Simulation summary

PBEsol+DMFT run on CoMoRu4 (P-6m2, No. 187) finished: electronic heat capacity coefficient γ = 27.402 mJ/(mol K²)
PET-MAD, harmonic, on a structure that the potential relaxed and DFT didn't run on Cu4MoO5 (I-4) finished: ratio of the lowest phonon gap's upper edge to its lower (1 if there is no gap) by a learned potential = 1.03, zero-point energy by a learned potential = 56.0 meV per atom, vibrational entropy at 298 K by a learned potential = 287 J/(mol K)
r2SCAN run on GaNi6V (P4/mmm, No. 123) finished: energy above hull = 0.0 meV/atom, cohesive energy = 4.71 eV/atom, states at Fermi level = 0.19 per eV per atom, unenhanced Sommerfeld coefficient = 3.60 mJ/(mol K²), density = 8.98 g/cm³
r2SCAN run on Al3Zn2Zr3 (Cmcm, No. 63) finished: energy above hull = 39 meV/atom, cohesive energy = 4.34 eV/atom, states at Fermi level = 0.38 per eV per atom, unenhanced Sommerfeld coefficient = 7.28 mJ/(mol K²), density = 5.57 g/cm³
r2SCAN run on AgBa2Pt3Zn4 (P-4m2, No. 115) finished: energy above hull = 27 meV/atom, cohesive energy = 3.59 eV/atom, states at Fermi level = 0.36 per eV per atom, unenhanced Sommerfeld coefficient = 8.4 mJ/(mol K²), density = 9.64 g/cm³, formation energy with spin-orbit coupling = -0.570 eV/atom
r2SCAN run on Mn6Si6Zr (P6/mmm, No. 191) finished: energy above hull = 3 meV/atom, cohesive energy = 4.52 eV/atom, states at Fermi level = 0.23 per eV per atom, unenhanced Sommerfeld coefficient = 7.0 mJ/(mol K²), density = 5.80 g/cm³
r2SCAN run on AlAuV2 (P4/mmm, No. 123) finished: energy above hull = 0.0 meV/atom, cohesive energy = 4.46 eV/atom, states at Fermi level = 0.37 per eV per atom, unenhanced Sommerfeld coefficient = 3.52 mJ/(mol K²), density = 9.04 g/cm³, formation energy with spin-orbit coupling = -0.394 eV/atom
r2SCAN run on BaO8ScV2 (P-3m1, No. 164) finished: energy above hull = 123 meV/atom, cohesive energy = 6.02 eV/atom, states at Fermi level = 0.46 per eV per atom, unenhanced Sommerfeld coefficient = 13.0 mJ/(mol K²), density = 3.45 g/cm³